- Ti3N2 (space group Cmcm), dilute-limit Cu incorporation: DFT-r2SCAN E_sol(Cu) 1.89 eV, solution enthalpy ΔH_sol of Cu at the solid solubility limit 1.91 eV, ΔV per Cu atom -1.2 Å^3, change in heat of solution ΔH_sol on going from the elemental reference to saturation 0.02 eV